the study of adsorption in HSE06 (starting from r2SCAN's structures) predicts that the (010) surface of Ti5Ge4 (space group Pnma) has a HSE06 ΔE_ads(Cl) of -2.12 eV.